{"compound": "Cu3AgZn", "space_group": "C2/c", "method": "PET-OMat-S (machine-learned potential)", "cell volume V [Å³]": 269.9, "number of formula units Z": 4}
{"compound": "KCaH3", "space_group": "Pnma", "method": "r2SCAN", "cell volume V [Å³]": 350.8, "number of formula units Z": 4, "volume per atom [Å³]": 17.54}
{"compound": "BaBe4O5", "space_group": "Pmn2_1", "method": "r2SCAN", "cell volume V (20 atoms) [Å³]": 225.4}
{"compound": "RbTlF4", "space_group": "P4/mbm", "method": "PET-MAD-S 1.6 (machine-learned potential)", "cell volume V (Z = 2) [Å³]": 228.2, "volume per atom [Å³]": 19.02}
{"compound": "ordered AlAs0.75Sb0.25", "space_group": "R3m", "method": "PET-MAD-S 1.6 (machine-learned potential)", "cell volume V (hexagonal axes, 24 atoms) [Å³]": 587.7}
{"compound": "Ga15SbN16", "space_group": "P3m1", "method": "r²SCANh", "cell volume V [Å³]": 373.1, "number of atoms in the cell": 32}
{"compound": "AlGaN2", "space_group": "P4/mmm", "method": "r2SCAN", "cell volume V [Å³]": 35.75, "number of formula units Z": 1}
{"compound": "HfV2C3", "space_group": "C2/m", "method": "SevenNet-l3i5 (machine-learned potential)", "cell volume V (24 atoms) [Å³]": 243.5, "volume per atom [Å³]": 10.15}